DFT results

[r2SCAN] La3Si4 (space group #63): energy above the convex hull = 99 meV atom⁻¹, atomization energy per atom = 5.04 eV/atom, total DOS at the Fermi energy = 0.43 per eV per atom, bare electronic specific heat coefficient γ = 7.07 mJ/(mol K²), density ρ = 5.19 g cm⁻³
[r2SCAN] CoRh2Ir (space group #139): energy above the convex hull = 41 meV atom⁻¹, atomization energy per atom = 5.67 eV/atom, total DOS at the Fermi energy = 0.89 per eV per atom, bare electronic specific heat coefficient γ = 8.36 mJ/(mol K²), density ρ = 14.3 g cm⁻³, formation energy with SOC = 0.009 eV/atom
[r2SCAN] ZnGaON (space group Pmc21): heat capacity Cv at 50 K = 11.6 J/(mol K), heat capacity Cv at 100 K = 32.0 J/(mol K), heat capacity Cv at 200 K = 59.6 J/(mol K), heat capacity Cv at 298 K = 75.6 J/(mol K), heat capacity Cv at 600 K = 92.0 J/(mol K), heat capacity Cv at 1000 K = 96.8 J/(mol K)
[r2SCAN] Li4Sc3USe8 (space group #166): energy above the convex hull = 23 meV atom⁻¹, atomization energy per atom = 4.50 eV/atom, total DOS at the Fermi energy = 0.09 per eV per atom, bare electronic specific heat coefficient γ = 3.4 mJ/(mol K²), density ρ = 4.96 g cm⁻³, formation energy with SOC = -1.744 eV/atom
[r2SCAN] Al10Ge2O19 (space group #36): heat capacity Cv at 50 K = 34 J/(mol K), heat capacity Cv at 100 K = 143 J/(mol K), heat capacity Cv at 200 K = 356 J/(mol K), heat capacity Cv at 298 K = 499 J/(mol K), heat capacity Cv at 600 K = 679 J/(mol K), heat capacity Cv at 1000 K = 735 J/(mol K)
[r2SCAN] SrIrZn2 (space group R3m): energy above the convex hull = 30 meV atom⁻¹, atomization energy per atom = 3.31 eV/atom, total DOS at the Fermi energy = 0.46 per eV per atom, bare electronic specific heat coefficient γ = 4.32 mJ/(mol K²), density ρ = 7.72 g cm⁻³, formation energy with SOC = -0.332 eV/atom
[r2SCAN+rVV10] amorphous C84H16 (2.665 g/cm3) (remark: a learned potential made the glass; the glass is under strong stress): lattice vibrational entropy at 300 K = 0.494 k_B per atom, zero-point energy (ZPE) = 195 meV atom⁻¹
[r2SCAN+rVV10] Ba2PdPt3Bi4 (space group #115): energy above the convex hull = 9 meV atom⁻¹, atomization energy per atom = 4.44 eV/atom, total DOS at the Fermi energy = 0.54 per eV per atom, bare electronic specific heat coefficient γ = 12.6 mJ/(mol K²), density ρ = 11.5 g cm⁻³, formation energy with SOC = -0.618 eV/atom
[r2SCAN] Sc5Mg2NiPd2 (space group #127): energy above the convex hull = 37 meV atom⁻¹, atomization energy per atom = 4.10 eV/atom, total DOS at the Fermi energy = 0.73 per eV per atom, bare electronic specific heat coefficient γ = 17.1 mJ/(mol K²), density ρ = 4.44 g cm⁻³
[r2SCAN] TiCo5Al4 (space group #123): energy above the convex hull = 51 meV atom⁻¹, atomization energy per atom = 4.78 eV/atom, total DOS at the Fermi energy = 0.25 per eV per atom, bare electronic specific heat coefficient γ = 5.9 mJ/(mol K²), density ρ = 6.35 g cm⁻³
[r2SCAN, harmonic] AcHO (space group #166): band-edge frequency ratio f_upper/f_lower of the first phononic bandgap calculated with r2SCAN (1 if no gap exists) = 1.55, vibrational zero-point energy at the r²SCAN level = 77.2 meV atom⁻¹, vibrational entropy S_vib at 298 K (r2SCAN) = 63.9 J/(mol K)
[PBEsol+DMFT] HfTi2PtAu2Al3 (space group #38): electronic specific heat coefficient = 10.017 mJ/(mol K²)
[r2SCAN] CaYAgIn (space group F-43m): energy above the convex hull = 7 meV atom⁻¹, atomization energy per atom = 3.33 eV/atom, total DOS at the Fermi energy = 0.57 per eV per atom, bare electronic specific heat coefficient γ = 5.36 mJ/(mol K²), density ρ = 5.66 g cm⁻³
[r2SCAN] CuRuF7 (space group #74): heat capacity Cv at 50 K = 46.8 J/(mol K), heat capacity Cv at 100 K = 96.3 J/(mol K), heat capacity Cv at 200 K = 153.9 J/(mol K), heat capacity Cv at 298 K = 182.7 J/(mol K), heat capacity Cv at 600 K = 211.5 J/(mol K), heat capacity Cv at 1000 K = 219.6 J/(mol K)
[r2SCAN] Sr2Pd4InGa3 (space group P-4m2): energy above the convex hull = 38 meV atom⁻¹, atomization energy per atom = 3.83 eV/atom, total DOS at the Fermi energy = 0.50 per eV per atom, bare electronic specific heat coefficient γ = 11.7 mJ/(mol K²), density ρ = 7.40 g cm⁻³
[PBEsol+DMFT] YCo3B2 (space group P6/mmm), at 20 GPa: electronic specific heat coefficient = 8.130 mJ/(mol K²) [experiment: YCo3B2 (P6/mmm) at ambient pressure: Sommerfeld coefficient = 13.92 mJ/(mol K²) (specific heat)]
[r2SCAN] TaCrSi (space group P-62m): energy above the convex hull = 11 meV atom⁻¹, atomization energy per atom = 5.81 eV/atom, total DOS at the Fermi energy = 0.46 per eV per atom, bare electronic specific heat coefficient γ = 3.24 mJ/(mol K²), density ρ = 10.52 g cm⁻³, formation energy with SOC = -0.442 eV/atom
[r2SCAN] CeEu4S5 (space group #139): energy above the convex hull = 4 meV atom⁻¹, atomization energy per atom = 5.18 eV/atom, total DOS at the Fermi energy = 0.31 per eV per atom, bare electronic specific heat coefficient γ = 7.4 mJ/(mol K²), density ρ = 6.03 g cm⁻³
[r2SCAN] alpha-LiSiON: vibrational entropy at 50 K = 0.8 J/(mol K), vibrational entropy at 100 K = 5.6 J/(mol K), vibrational entropy at 200 K = 24.8 J/(mol K), vibrational entropy at 298 K = 45.2 J/(mol K), vibrational entropy at 600 K = 97.2 J/(mol K), vibrational entropy at 1000 K = 143.6 J/(mol K)
[r2SCAN] SrAgZn (space group #187): energy above the convex hull = 10 meV atom⁻¹, atomization energy per atom = 2.31 eV/atom, total DOS at the Fermi energy = 0.57 per eV per atom, bare electronic specific heat coefficient γ = 4.05 mJ/(mol K²), density ρ = 5.56 g cm⁻³
[r2SCAN+rVV10] Y6AgTe5 (space group #12): energy above the convex hull = 3 meV atom⁻¹, atomization energy per atom = 4.84 eV/atom, total DOS at the Fermi energy = 0.36 per eV per atom, bare electronic specific heat coefficient γ = 10.2 mJ/(mol K²), density ρ = 6.16 g cm⁻³, formation energy with SOC = -1.359 eV/atom
[PBEsol+DMFT] Ti4W5 (space group #164): electronic specific heat coefficient = 29.187 mJ/(mol K²)
[r2SCAN] La4Mg3Ga (space group #123): energy above the convex hull = 30 meV atom⁻¹, atomization energy per atom = 3.21 eV/atom, total DOS at the Fermi energy = 1.00 per eV per atom, bare electronic specific heat coefficient γ = 18.80 mJ/(mol K²), density ρ = 4.79 g cm⁻³
[r2SCAN] Cu6Sn5 alloyed with In at 2 of 10 Sn positions: ΔV/V on formation from the elements = -6.12 %, enthalpy of formation from the elements = -0.0522 eV/atom, energy above the convex hull of competing phases = -0.0047 eV/atom